First-principles data

## (01-12) lanthanum iron borate surface [R32, No. 155], terminated by a half layer of O over FeB, a half layer of O and O, from the bulk band edges
HSE06 hybrid DFT results
surface electron affinity χ: 3.64 eV

## K3YLu2Te6 [C2/m, No. 12]
WC results
remark: doubtful: it includes the strain energy of another functional's geometry
ΔHf: -1.34 eV atom⁻¹

## BaGeTeO6 [P-6c2, No. 188], neutral vacant O site, O-rich
r2SCAN meta-GGA results
ΔEf: 2.95 eV

## Nb4Sn2C [Pbam, No. 55]
r2SCAN meta-GGA results
electric field gradient Vzz at Sn: -15.4 ×10²¹ V/m²
EFG asymmetry (Sn): 0.27
electric field gradient Vzz at C: -0.35 ×10²¹ V/m²
EFG asymmetry (C): 0.29

## Mg3RhIr2In3 [P-62m, No. 189]
r2SCAN meta-GGA results
interband imaginary permittivity ε″ at 3 eV: 11
interband imaginary permittivity ε″ at 5 eV: 7.0

## Ga5AlP4As2 [Pmm2, No. 25]
N12 results
average volume per atom: 20.7 Å³/atom

## cubic Al (111)/hexagonal Be (0001)
r2SCAN+rVV10 results
work of separation per unit area: 2.11 J/m^2
shortest nearest-neighbor distance across the interface: 2.36 angstrom
contact potential difference V_CPD: -1.31 eV

## YGe2 [Cmmm]
r2SCAN meta-GGA results
average frequency weighted by the Y partial VDOS: 130 cm-1
average frequency weighted by the Ge partial VDOS: 138 cm-1

## ZrPtZn2 [F-43m, No. 216]
r2SCAN meta-GGA results
ΔHf: -0.66 eV atom⁻¹

## SrLaRu2Ge2 [P4mm, No. 99]
r2SCAN meta-GGA results
Tc assuming an effective Coulomb repulsion μ* of 0.10: 0.53 K
Tc assuming an effective Coulomb repulsion μ* of 0.16: 0.00 K

## ScCoRuAl [F-43m, No. 216]
r2SCAN meta-GGA results
real dielectric function ε1(633 nm): -1.8
imaginary part of the dielectric function at 633 nm: 11

## MgBi2O6 [P42/mnm], +3% uniaxial strain along [001]
N12 results
min. optical phonon freq. at Γ (imag. as negative): 53.47 cm-1

## (010) C6H12ClCuNO5 surface [Cc, No. 9], terminated by H over Cl, O, CuCH2, H, OH, N, O, C, C and C2H2, from the bulk band edges
HSE06 hybrid DFT results
surface electron affinity χ: 4.08 eV

## (103) LaMnIrSi2 surface [I-4m2, No. 119], terminated by a half layer of Mn over Ir
r2SCAN meta-GGA results
work function Φ: 3.50 eV

## Ca2LaTaO6 [Pc, No. 7]
r2SCAN shifted to the HSE06 gap results
long-wavelength index of refraction: 1.97
ion-clamped dielectric constant: 3.89
refractive index at 589 nm: 2.01
zero-frequency electronic birefringence Δn(0): 0.034
Δn(589 nm): 0.037
constringence: 40

## c-BN (110)/PtBi interface
r2SCAN with HSE06 band edges results
remark: this method failed its lab check
ΦBn: 2.37 eV
ΦBp: 3.41 eV

## Ga2Ge2O7 [P21/c, No. 14]
r2SCAN meta-GGA results
average volume per atom: 11.9 Å³/atom

## Pt2HfGe2 [I4/mmm]
r2SCAN meta-GGA results
average volume per atom: 17.3 Å³/atom

## CsRbHfSe3 [C2/c, No. 15]
r2SCAN+rVV10 results
me* (16° from [10−1]): 1.0 m₀
me* (11° from [101]): 2.4 m₀
electron m* (∥ b): 3.1 m₀

## orthorhombic Cu2MgSiSe4 (010) on a hexagonal LaBr3 (10-10) substrate
r2SCAN+rVV10 with HSE06 band edges results
valence band offset (Cu2MgSiSe4 relative to LaBr3): 2.05 eV
conduction band offset (Cu2MgSiSe4 relative to LaBr3): -0.241 eV

## cubic silicon hexaboride
MS2 results
remark: from a calculation that gave no moduli
elastic constant C11: 440 GPa
elastic constant C12: 18.2 GPa
elastic constant C13: 18.2 GPa
elastic constant C33: 440 GPa
elastic constant C44: -11.8 GPa
elastic constant C66: -11.8 GPa

## amorphous Hf–Al–Si–O (19.8 at.% Hf, 12.4 at.% Al, 3.2 at.% Si and 64.6 at.% O)
r2SCAN+rVV10 results
remark: a learned potential made the glass
mean Born charge of Al: 2.98 e
mean Born charge of Hf: 4.77 e
mean Born charge of O: -2.20 e
mean Born charge of Si: 3.47 e

## Cs2CoAuI6 [Fmmm]
r2SCAN+U+rVV10 results
ΔHf: -0.79 eV atom⁻¹

## CaSiTeO6 [P312, No. 149]
r2SCAN meta-GGA results
energy offset between the first and second valence bands: 0.02 eV